DFT results

Formula  Symmetry  Case  Theory  Migration energy ΔE_m [eV]
Ag2GeS3  Cmc21, orthorhombic  silver interstitial migration, ion charge: 1, path: the easiest  r2SCAN on a learned potential's paths  0.06